Calculated properties

According to r2SCAN with HSE06 band edges, the N_O defect in Ruddlesden–Popper In2La2BaO7 (8h site at (0, 0.5, 0.11)) (remark: further charges may be stable) has a transition level above valence band (+3/+2) of 1.08 eV, a transition level below conduction band (+3/+2) of 3.00 eV, a transition level above valence band (+2/+1) of 1.10 eV, a transition level below conduction band (+2/+1) of 2.98 eV, a transition level above valence band (+1/0) of 1.12 eV and a transition level below conduction band (+1/0) of 2.96 eV.
At the r2SCAN+rVV10 with HSE06 band edges level, the Br_Se defect in monoclinic bismuth diselenide (space group C2/m) (Wyckoff 4i, x = 0.31, y = 0, z = 0.38, growth conditions giving the defect its lowest formation energy) shows a formation energy with Fermi level at valence band top (charge +1) of 0.02 eV and a formation energy with Fermi level at valence band top (charge 0) of 0.81 eV.
According to r2SCAN + SOC, hole-type charge carriers in monoclinic ScBiSe3 (space group P21/m) (remark: The undoped crystal's own electrons and holes change the coefficient by 10 μV/K or more up to 10¹⁸ per cm³ at 600 K and up to 10¹⁹ at 900 K, and the second set's often at heavier doping and lower temperature too. Those values hang on the gap, and on giving electrons and holes the same relaxation time. r2SCAN usually makes a gap too narrow. HSE06 gives these bands a gap of 0.84 eV) has a Seebeck coefficient at 300 K (doping 1e+18 per cm³) of 483 μV/K, a Seebeck coefficient at 300 K (doping 1e+19 per cm³) of 285 μV/K, a Seebeck coefficient at 300 K (doping 1e+20 per cm³) of 100 μV/K and a Seebeck coefficient at 300 K (doping 1e+21 per cm³) of 31 μV/K.
According to vdW-DF3-opt2, the tetragonal SnNiHf4 (101) surface (space group P4/mcc) (t_film = 6.3 Å) has a work function of 4.03 eV.